Calculated properties

rhombohedral Y3Pd4 (R-3, #148)
functional: PET-OMat-S (machine-learned potential)
volume of the conventional unit cell (hexagonal axes, 42 atoms): 878.3 Å³

trigonal Ni2H (P-3m1, #164)
functional: PET-OMat-S (machine-learned potential)
volume of the conventional unit cell: 23.57 Å³
number of formula units Z: 1

orthorhombic ordered Sc0.4Ga0.6N (Imm2, #44)
functional: r2SCAN meta-GGA
cell volume V (20 atoms): 250.9 Å³

trigonal Cs2PuF6 (P-3m1, #164)
functional: r2SCAN meta-GGA
cell volume V: 186.4 Å³
number of formula units Z: 1

triclinic PtSnO (P-1, #2)
functional: r²SCAN+rVV10
unit cell volume (Z = 24): 1088 Å³

orthorhombic TiRuO4 (Cmmm, #65)
functional: GGA-PBEsol
unit cell volume: 125.3 Å³
number of formula units Z: 2
volume per atom: 10.44 Å³

tetragonal NbVO4 (I41md, #109)
functional: r²SCAN+rVV10
unit-cell volume: 262.3 Å³
number of atoms in the cell: 24

trigonal Cd5Cu (P-3m1, #164)
functional: optB88-vdW
cell volume V (6 atoms): 124.4 Å³

cubic CsO4Cl (F-43m)
functional: PBEsol+D3(BJ)
volume of the unit cell: 450.5 Å³
number of formula units Z: 4

monoclinic ZrTa2O6 (P21/c, #14)
functional: r2SCAN meta-GGA
unit cell volume: 217.8 Å³
number of formula units Z: 2
volume per atom: 12.10 Å³

PdSnSb2 (R3m)
functional: GGA-PBEsol
volume of the conventional unit cell (hexagonal axes): 359.4 Å³
number of atoms in the cell: 12

tetragonal Ni2PdIn (P4/mmm, #123)
functional: GGA-PBEsol
volume of the unit cell (4 atoms): 54.43 Å³
volume per atom: 13.61 Å³

cubic K4Si23 (Pm-3n, #223)
functional: r2SCAN meta-GGA
volume of the conventional unit cell: 1091 Å³
number of atoms in the cell: 54

orthorhombic calcium diantimonide (Cmcm, #63)
functional: GGA-PBEsol
cell volume (Z = 4): 325.2 Å³

TiTaFePt (F-43m)
functional: MACE-MPA-0 (machine-learned potential)
unit-cell volume (Z = 4): 247.1 Å³

SnZn2PAs (P4mm)
functional: GGA-PBE
cell volume V: 115.6 Å³
number of formula units Z: 1
volume per atom: 23.12 Å³

monoclinic CsKTi2O12I2 (C2, #5)
functional: r2SCAN meta-GGA
unit cell volume: 597.7 Å³
number of atoms in the cell: 36

CaAgO2 (C2/m)
functional: DFT-LDA
cell volume V (Z = 4): 201.4 Å³

VSn (P6/mmm)
functional: r2SCAN meta-GGA
unit-cell volume: 122.9 Å³
number of formula units Z: 3

trigonal AgGaCr2O8 (P-3, #147)
functional: r2SCAN meta-GGA
unit-cell volume (12 atoms): 160.9 Å³

orthorhombic SrIrGe3 (Fmm2, #42)
functional: r2SCAN meta-GGA
unit cell volume (20 atoms): 404.9 Å³
volume per atom: 20.25 Å³

tetragonal Na2GeMoN4 (I-4, #82)
functional: SOGGA
unit-cell volume (16 atoms): 225.4 Å³

InTe (Pnnm)
functional: MACE-MPA-0 (machine-learned potential)
remark: doubtful: it relaxed to a cell whose proportions differ from the given one's by over 8%
unit cell volume (8 atoms): 271.2 Å³
volume per atom: 33.90 Å³

Sb2Te2Se (Cm)
functional: PET-OMat-S+D3(BJ) (machine-learned potential)
unit cell volume: 600.8 Å³
number of formula units Z: 4